DFT results

La6AuSn2 in P-62m
functional: r2SCAN
bulk modulus: 47 GPa

intermetallic Hf3Ni in Cmcm, No. 63
functional: PET-OMat-S (machine-learned potential)
bulk modulus: 115 GPa

intermetallic TiPdZnAl in F-43m, No. 216
functional: r2SCAN
bulk modulus: 146 GPa

PbSb2O6-type CaSb2O6
functional: PBEsol
bulk modulus: 104 GPa

Ti3Ga in Pmmn
functional: r2SCAN
bulk modulus: 121 GPa

PrAsO3 in P21/m, No. 11
functional: r2SCAN+rVV10
bulk modulus: 119 GPa

Y4Ga2O (yttrium gallium oxide) in P21/m, No. 11
functional: r2SCAN
bulk modulus: 62 GPa

CuMgSe2O6 in C2/m, No. 12
functional: r2SCAN
bulk modulus: 59 GPa

ScAsO3 in R3m
functional: r2SCAN
bulk modulus: 93 GPa

ordered Ta0.5Nb0.5C in I41/amd, No. 141
functional: PBEsol
bulk modulus: 333 GPa

Na6Cu9P8O32 in P-1, No. 2
functional: r2SCAN
bulk modulus: 67 GPa

Sc3O (scandium oxide) in P6322, No. 182
functional: PBEsol
bulk modulus: 90 GPa